Computed values

SrCaP2 (space group P-62m) was studied in r²SCAN+rVV10 and r²SCAN, where its C11 equals 95.0 GPa, its C12 equals 35.2 GPa, its C13 equals 30.3 GPa, its C33 equals 104 GPa and its C44 equals 36.7 GPa.

Sr2Pd4AlGe3 (space group P-4m2, no. 115) was studied in r²SCAN, where its C11 equals 140 GPa, its C12 equals 51.5 GPa, its C13 equals 81.2 GPa, its C33 equals 125 GPa, its C44 equals 43.1 GPa and its C66 equals 22.0 GPa.

Within r²SCAN, Sc3Te (space group Cmcm, no. 63) is found to have a C44 of 36.7 GPa, a C55 of 62.9 GPa and a C66 of 35.9 GPa.

Within r²SCAN, MnNi2Cu (space group P4/mmm, no. 123) is found to have a C11 of 243 GPa, a C12 of 128 GPa, a C13 of 151 GPa, a C33 of 220 GPa, a C44 of 124 GPa and a C66 of 108 GPa.

Within r²SCAN, Mg3Pt2Ga (space group Fd-3m, no. 227) is found to have a C11 of 180 GPa, a C12 of 69.2 GPa and a C44 of 45.5 GPa.

Within r²SCAN+U, CaMn(SeO4)2 (space group I-4m2, no. 119) is found to have a C11 of 133 GPa, a C12 of 25.5 GPa, a C13 of 62.2 GPa, a C33 of 215 GPa, a C44 of 39.4 GPa and a C66 of 11.1 GPa.

Dy4Te3S4 (space group C2/m) was studied in r²SCAN+rVV10, where its C46 equals 12.3 GPa.

Within r²SCAN+U, K2Fe2(SO4)3 (space group P212121) is found to have a C11 of 94.9 GPa, a C12 of 27.2 GPa, a C13 of 31.5 GPa, a C22 of 97.7 GPa, a C23 of 37.2 GPa and a C33 of 70.5 GPa.

Within r²SCAN+rVV10, Sc5PTe5 (space group C2/m, no. 12) is found to have a C11 of 122 GPa, a C12 of 22.3 GPa, a C13 of 36.6 GPa, a C22 of 152 GPa, a C23 of 24.1 GPa and a C33 of 119 GPa.

Within r²SCAN, Ca2Bi2O2S3 (space group C2/m, no. 12) is found to have a C11 of 92.0 GPa, a C12 of 44.1 GPa, a C13 of 34.2 GPa, a C22 of 123 GPa, a C23 of 29.9 GPa and a C33 of 103 GPa.

BaSr3Pt (space group I4mm) was studied in r²SCAN+rVV10, where its C11 equals 41.7 GPa, its C12 equals 10.5 GPa, its C13 equals 7.5 GPa, its C33 equals 22.7 GPa, its C44 equals 10.0 GPa and its C66 equals 12.2 GPa.

Within r²SCAN, Mg3Zr2TiN6 (space group C2/m, no. 12) is found to have a C11 of 313 GPa, a C12 of 110 GPa, a C13 of 132 GPa, a C22 of 459 GPa, a C23 of 59.1 GPa and a C33 of 395 GPa.